DFT results

## As2InKZn (No. 62), wavelength: 850, thickness: 1500, diameter: 30, bias: 3, gap: HSE06, bands: hse06
AMSET (on HSE06's bands) results
μn (photodiode): 1132.3 cm²/(V s)
μp in the photodiode: 110.7 cm²/(V s)